| compound | symmetry | system | functional | result |
|---|---|---|---|---|
| Eu2B5O9(OH)·H2O | P1 | - | r²SCAN | H–O nearest-neighbor distance 0.97 Å; B–O nearest-neighbor distance 1.37 Å; Eu–O nearest-neighbor distance 2.50 Å |
| CsCeCuS3 | Cmcm | - | r²SCAN+rVV10 | Pugh's ratio B/G 1.57; vl 3.87 km/s; transverse acoustic velocity 2.27 km/s; average speed of sound 2.52 km/s; characteristic Debye temperature Θ 252 K; minimum lattice contribution to the thermal conductivity 0.53 W/m·K |
| Cr2MnRu | P4mm | - | r²SCAN with spin–orbit coupling | magnetocrystalline anisotropy constant 1.65 MJ/m³; MCA energy 0.18 meV per magnetic atom; μ₀H_a 6.2 T; κ (magnetic hardness) 2.17; BH_max limit 87 kJ/m³; spin contribution to the magnetization 0.66 T |
| Sc4Ni3Pd | R-3m | - | r²SCAN | modulus of elasticity in shear 45.8 GPa; E-modulus 121 GPa; Poisson's ratio 0.33; ρ 5.93 g/cm^3; B 117 GPa; universal elastic anisotropy index 0.01 |
| Au2In6Sn | P-3m1 | - | HSE | D(E) averaged from about 0.2 eV below to about 0.2 eV above EF 0.297 states/eV per atom |
| MnPd5Ag2 | I4/mmm | - | r²SCAN | ρ × λ (worst axis) 15.0 ×10⁻¹⁶ Ω m²; current spin polarisation P 39 % |
| HfZrSb | Pnma | - | r²SCAN | R at λ = 450 nm 46 %; R at λ = 550 nm 47 %; R at λ = 633 nm 49 %; R at λ = 650 nm 49 % |
| Ba2LaF7 | Cm | - | r²SCAN shifted to the HSE06 gap | energy at which direct absorption first reaches 1 per micrometre 8.28 eV; theoretical absorption onset relative to the band gap 0.02 eV; energy at which direct absorption first reaches 10 per micrometre 8.82 eV; direct absorption coefficient at 589 nm 0.00 per μm; ideal solar cell efficiency for a 0.5 μm thick absorber with direct absorption only 0.0 % |
| Mg3BN3 | P4/mmm | In substituting for B, 1 in 8 | SOGGA | ΔE_sub 4.72 eV |
| YV0.25Al0.75O3 | Pnma | random alloy | r²SCAN+U | ΔE_mix 8.4 meV/atom; enthalpic interaction parameter 0.225 eV per shared site; net spin magnetic moment per atom 0.10 μ_B/atom; ρ 5.39 g/cm^3; excess volume relative to Vegard's law 0.2 % |
| BaSr2O3 | P-3m1 | - | HSE | theoretical smallest direct gap 4.15 eV; bandgap calculated with spin–orbit coupling (SOC) 4.11 eV |
| V6C5(0001)/Al5C3N(0001) junction | - | - | r²SCAN+rVV10 | minimum atom–atom distance between film and substrate 1.45 Å; interface dipole potential 2.26 eV |
| Ba2CuAu3 | Fmmm | - | r²SCAN | optical absorption per unit volume of a small spherical particle in water between 400 and 700 nm 23 μm²/μm³; optical absorption per unit volume of a small spherical particle in water between 700 and 1350 nm 10 μm²/μm³ |
| AgGaSiSe4 | I-4 | - | r²SCAN+rVV10 | rms displacement of Ag along c at 298 K 0.154 Å; square root of the mean-square displacement (MSD) of Ag along an axis normal to c at 298 K 0.159 Å; rms displacement of Ga along c at 298 K 0.114 Å; square root of the mean-square displacement (MSD) of Ga along an axis normal to c at 298 K 0.109 Å; rms displacement of Si along c at 298 K 0.102 Å; square root of the mean-square displacement (MSD) of Si along an axis normal to c at 298 K 0.109 Å |
| Cs2Be2S3 | C2/c | - | r²SCAN+rVV10 | E(VB) − E(VB−1) 0.03 eV |
| C16H10Se4 | P2_1/c | - | r²SCAN+rVV10 | electron band mass 2.50 m_0 |